DFT results

Crystal & Space group & experiment & Method & Isochoric heat capacity (50 K) [J/(mol K)] & Isochoric heat capacity (100 K) [J/(mol K)] & Isochoric heat capacity (200 K) [J/(mol K)] & Isochoric heat capacity (298 K) [J/(mol K)] & Isochoric heat capacity (600 K) [J/(mol K)] & Isochoric heat capacity (1000 K) [J/(mol K)] \\
\hline
catamarcaite (Cu$_6$GeWS$_8$) & - & - & DFT-r2SCAN & 98 & 210 & 322 & 358 & 389 & 395 \\
CaAl$_2$Si$_2$ & P$\bar{3}$m1, #164 & - & DFT-r2SCAN & 16.0 & 53.5 & 95.0 & 109.5 & 120.5 & 123.0 \\
magnesium formate dihydrate (C2H6MgO6) & P2$_1$/c, #14 & - & r²SCAN+rVV10 & 32 & 84 & 146 & 184 & 255 & 302 \\
SrMn(SO$_4$)$_2$ & R$\bar{3}$, #148 & - & r²SCAN+U & 44 & 102 & 162 & 199 & 258 & 282 \\
NbSbF$_{10}$ & P$\bar{1}$, #2 & - & r²SCAN+rVV10 & 64 & 131 & 202 & 239 & 280 & 292 \\
Rb2Mn3Se4 & Ibam & - & r²SCAN+rVV10 & 98.1 & 164.7 & 205.2 & 215.1 & 222.3 & 223.2 \\
BaVTeO$_6$ & P$\bar{3}$1c, #163 & - & DFT-r2SCAN & 34.2 & 72.0 & 132.3 & 168.3 & 207.0 & 217.8 \\
CuC$_6$H$_8$O$_4$·2H$_2$O & P$\bar{1}$, #2 & - & r²SCAN+rVV10 & 42 & 102 & 178 & 240 & 385 & 482 \\
K$_4$CdAs$_2$ & R$\bar{3}$m, #166 & - & r²SCAN+rVV10 & 94.5 & 142.8 & 165.2 & 170.1 & 173.6 & 174.3 \\
Bi$_2$SnSe$_4$ & R$\bar{3}$m, #166 & - & r²SCAN+rVV10 & 95.2 & 145.6 & 166.6 & 170.8 & 173.6 & 174.3 \\
BaMnO2Br & Cmcm & - & r²SCAN+U & 38.0 & 65.5 & 91.5 & 105.0 & 118.5 & 122.5 \\
FeIn(BO$_3$)$_2$ & R$\bar{3}$, #148 & - & r²SCAN+U & 15 & 54 & 118 & 156 & 211 & 233 \\
anti-Th3P4-type La$_4$Sb$_3$ & - & - & r²SCAN+rVV10 & 96.6 & 147.0 & 167.3 & 170.8 & 173.6 & 174.3 \\
Nd3MnGaS7 & P63 & - & DFT-r2SCAN & 77 & 170 & 251 & 276 & 293 & 298 \\
Tm(OH)$_2$Cl & Pnma, #62 & - & r²SCAN+rVV10 & 17.4 & 43.2 & 78.0 & 97.8 & 121.2 & 130.8 \\
Fe$_3$TiSn$_2$(PO$_4$)$_6$ & R3, #146 & - & r²SCAN+U & 115 & 263 & 472 & 601 & 781 & 850 \\
SrMg2N2 & P-3m1 & - & DFT-r2SCAN & 12.5 & 38.5 & 80.5 & 100.5 & 118.0 & 122.0 \\
Sc$_3$O$_2$F$_5$ & Pnma, #62 & - & DFT-r2SCAN & 17 & 72 & 158 & 198 & 235 & 244 \\
Ca$_3$As$_2$P & P$\bar{6}$2m, #189 & - & r²SCAN+rVV10 & 35.4 & 90.0 & 129.6 & 139.8 & 147.0 & 148.8 \\
Ti$_8$ON$_7$ & Fm$\bar{3}$m, #225 & - & DFT-r2SCAN & 14 & 88 & 221 & 294 & 368 & 387 \\
NdRbTe₂ & R3̄m & - & r²SCAN+rVV10 & 59.6 & 86.4 & 96.0 & 98.0 & 99.2 & 99.6 \\
AgCuSc$_2$O$_4$ & P$\bar{6}$m2, #187 & - & DFT-r2SCAN & 34.4 & 70.4 & 128.0 & 158.4 & 187.2 & 195.2 \\
C$_4$H$_6$O$_7$Sr & P2$_1$, #4 & - & r²SCAN+rVV10 & 45 & 99 & 164 & 211 & 308 & 367 \\
harmunite (monocalcium ferrite) (CaFe2O4) & - & heat capacity 153.7 J/(mol K) (300 K) & r²SCAN+U & 10.5 & 46.9 & 108.5 & 137.2 & 163.8 & 170.8 \\
H$_2$SeO$_4$ & P2$_1$2$_1$2$_1$, #19 & - & r²SCAN+rVV10 & 23.8 & 46.9 & 77.7 & 98.7 & 134.4 & 151.9 \\
Sr$_2$AlWO$_6$ & I4/mmm, #139 & - & r²SCAN+U & 32 & 87 & 158 & 194 & 232 & 243 \\
Cd$_2$OS & Cm, #8 & - & DFT-r2SCAN & 32.0 & 54.0 & 79.6 & 89.2 & 96.8 & 98.8 \\
Cs$_2$KMnF$_6$ & I4/mmm, #139 & - & r²SCAN+U & 82 & 147 & 204 & 225 & 242 & 247 \\
Na$_2$GeS$_3$ & P2$_1$/c, #14 & - & DFT-r2SCAN & 43.2 & 87.6 & 124.2 & 136.8 & 146.4 & 148.2 \\
Sr$_2$ScGaS$_5$ & Cmc2$_1$, #36 & - & DFT-r2SCAN & 54.0 & 125.1 & 187.2 & 206.1 & 219.6 & 222.3 \\
MnSb2F12 & P-1 & - & r²SCAN+U+rVV10 & 74 & 158 & 255 & 303 & 352 & 366 \\
Ba2MnTe3 & Pnma & - & r²SCAN+rVV10 & 85.2 & 125.4 & 142.8 & 146.4 & 148.8 & 149.4 \\